First-principles data

formula, symmetry, theory, result
Cu3Mg2SbO6, R-3c, r2SCAN meta-GGA, in-plane (ab) hole effective mass 3.1 m_0; effective mass of holes in the c direction 9.2 m_0
KSbP2S6, P21, r2SCAN meta-GGA, hole effective mass at 22° from the a axis 1.5 m_0; hole mass along an axis tilted 12° from [101] 2.0 m_0; hole mass along the b-axis 3.6 m_0
monoclinic Zn2(PO4)F, "C2/c, No. 15", r2SCAN meta-GGA, hole mass along the b-axis 1.6 m_0; effective mass of holes in the c direction 2.6 m_0; m_h* (⊥ bc plane) 6.3 m_0
tetragonal barium cobalt tantalum oxide (Ba2CoTaO6), "I4/mmm, No. 139", r²SCAN+U, in-plane (ab) hole effective mass 1.7 m_0; effective mass of holes in the c direction 0.96 m_0
orthorhombic magnesium nickel tin oxide (MgNiSnO4), "Imma, No. 74", r²SCAN+U, hole eff. mass (a direction) 0.73 m_0; hole mass along the b-axis 27 m_0
monoclinic zirconium titanium oxide (Zr5Ti7O24), "Pc, No. 7", r2SCAN meta-GGA, hole eff. mass (a direction) 3.1 m_0; effective mass of holes along c* 13 m_0; hole mass along the b-axis 14 m_0
Tl2SrMnCl6, R-3, r²SCAN+U+rVV10, in-plane (ab) hole effective mass 21 m_0
orthorhombic copper niobium sulfide (CuNbS3), "Pnma, No. 62", r2SCAN meta-GGA, hole eff. mass (a direction) 0.61 m_0; hole mass along the b-axis 1.2 m_0; effective mass of holes in the c direction 6.1 m_0
monoclinic BaYBO4, "P2_1/m, No. 11", r2SCAN meta-GGA, hole mass along the b-axis 1.0 m_0; hole effective mass at 11° from the a axis 7.7 m_0; hole effective mass m_h* at 11° from the (001) normal 19 m_0
monoclinic rubidium gallium chromium oxide (RbGaCr2O8), "C2/m, No. 12", r2SCAN meta-GGA, hole mass along the b-axis 1.4 m_0; hole mass along an axis tilted 18° from [10−1] 6.3 m_0; hole mass along an axis tilted 22° from [101] 21 m_0
BaMnO3, P63cm, r²SCAN+U, in-plane (ab) hole effective mass 5.1 m_0; effective mass of holes in the c direction 3.3 m_0
trigonal cesium potassium manganese bromide (Cs3KMn2Br8), "P-3m1, No. 164", r²SCAN+U+rVV10, in-plane (ab) hole effective mass 2.4 m_0; effective mass of holes in the c direction 12 m_0